Calculated properties

GaAs/In0.25Al0.5Ga0.25As0.0625P0.9375 on a (001) GaAs substrate was studied in HSE06 + spin-orbit coupling, where its barrier height for holes going from GaAs to In0.25Al0.5Ga0.25As0.0625P0.9375 equals 0.665 eV and its calculated band gap of GaAs equals 1.30 eV.